{"compound": "Ba2CaScSb2", "space_group": "P-4m2", "method": "PET-MAD-S 1.6 (machine-learned potential)", "cell volume [Å³]": 208.9, "number of atoms in the cell": 6}